Simulation summary

rhombohedral Ga2O3(0001) covered by rhombohedral MoS2(0001) | r²SCAN+rVV10 with HSE06 band edges | valence offset (film less substrate) 1.61 eV | conduction offset (film less substrate) -1.62 eV
cubic GaN(110) covered by trigonal HfS2(0001) | r²SCAN+rVV10 with HSE06 band edges | valence offset (film less substrate) -0.59 eV | conduction offset (film less substrate) -1.75 eV
hexagonal BeO(10-10) covered by B1 KF(100) | r²SCAN+rVV10 with HSE06 band edges | valence offset (film less substrate) -1.74 eV | conduction offset (film less substrate) -2.94 eV
monoclinic As2Te3(100) covered by tetragonal BaZrN2(001) | r²SCAN+rVV10 with HSE06 band edges | valence offset (film less substrate) 0.25 eV | conduction offset (film less substrate) 1.57 eV
cubic InP(110) covered by tetragonal CdGeAs2(110) | r²SCAN+rVV10 with dielectric-dependent hybrid r²SCAN band edges (remark: not checked against measurements) | valence offset (film less substrate) 0.48 eV | conduction offset (film less substrate) -0.60 eV
hexagonal ZnO(11-20) covered by orthorhombic BiNbO4(010) | r²SCAN+rVV10 with HSE06 band edges | valence offset (film less substrate) -0.588 eV | conduction offset (film less substrate) 1.03 eV
antiferroelectric PbZrO3(100) covered by rhombohedral NaHoS2(10-14) | r²SCAN+rVV10 with HSE06 band edges (remark: 4f levels left out) | valence offset (film less substrate) -0.57 eV | conduction offset (film less substrate) -0.99 eV
monoclinic MgWO4(010) covered by cubic K2O(110) | r²SCAN+rVV10 with HSE06 band edges | valence offset (film less substrate) 2.55 eV | conduction offset (film less substrate) 0.950 eV
Fm-3m BaO(100) on Pnma Ca2Ge(001) | r²SCAN+rVV10 with HSE06 band edges | valence offset (film less substrate) -3.34 eV | conduction offset (film less substrate) -0.804 eV
F-43m BeS(110) on Fm-3m ZrO2(110) | r²SCAN+rVV10 with HSE06 band edges | valence offset (film less substrate) 1.73 eV | conduction offset (film less substrate) 0.81 eV
P63/mmc MoS2(0001) on Pna21 MgSiN2(010) | r²SCAN+rVV10 with HSE06 band edges | valence offset (film less substrate) 0.79 eV | conduction offset (film less substrate) -3.35 eV
orthorhombic CaSO4(001) covered by monoclinic LaNbO4(110) | r²SCAN+rVV10 with HSE06 band edges | valence offset (film less substrate) 1.21 eV | conduction offset (film less substrate) -1.75 eV
cubic Y3Al5O12(110) covered by cubic ZnTe(110) | r²SCAN+rVV10 with HSE06 band edges | valence offset (film less substrate) 2.98 eV | conduction offset (film less substrate) -1.23 eV
hexagonal WSe2(0001) covered by CaFe2O4-type SrY2O4(100) | r²SCAN+rVV10 with HSE06 band edges | valence offset (film less substrate) -0.18 eV | conduction offset (film less substrate) 3.71 eV
tetragonal AlInP2(100) [zincblende (110)] covered by orthorhombic Ba2ZnAs2(010) | r²SCAN+rVV10 with HSE06 band edges | valence offset (film less substrate) 0.64 eV | conduction offset (film less substrate) -0.43 eV
tetragonal CuGaSe2(110) covered by orthorhombic perovskite NdScO3(100) | r²SCAN+rVV10 with HSE06 band edges (remark: 4f levels left out) | valence offset (film less substrate) -2.74 eV | conduction offset (film less substrate) 2.02 eV